Calculated properties

formula  space group  method  result
monoclinic Tl2Co3ScF12  C2/m  r2SCAN+U  6s orbital population per Tl atom (occupied states) 1.9; Tl 6s-band center vs. EF (occupied states) -3.35 eV; 6p orbital population per Tl atom (occupied states) 0.3; Tl 6p-band center vs. EF (occupied states) -3.96 eV; 3d orbital population per Co atom (occupied states) 6.9; Co 3d-band center vs. EF (occupied states) -3.56 eV
monoclinic As2Se2S  C2/m  r2SCAN+rVV10  4s orbital population per As atom (occupied states) 1.9; band center ε_4s − E_VBM of occupied As states -10.38 eV; 4p orbital population per As atom (occupied states) 2.7; 4p orbital population per Se atom (occupied states) 4.3; band center ε_4p − E_VBM of occupied Se states -2.92 eV; 3p orbital population per S atom (occupied states) 4.4
monoclinic CuSnSbSe3  P2_1/m  r2SCAN+rVV10  3d orbital population per Cu atom (occupied states) 9.8; band center ε_3d − E_VBM of occupied Cu states -2.37 eV; 5s orbital population per Sn atom (occupied states) 1.9; band center ε_5s − E_VBM of occupied Sn states -6.22 eV; 5p orbital population per Sn atom (occupied states) 1.7; 5s orbital population per Sb atom (occupied states) 1.9
hcp iron  P6_3/mmc  r2SCAN  3d orbital population per Fe atom (occupied states) 6.7; Fe 3d-band center vs. EF (occupied states) -2.67 eV